Computed values

Crystal & Space group & Method & Theoretical band-gap energy [eV] \\
\hline
PbInIO6 & P312 & hybrid DFT (HSE06) & 3.1 \\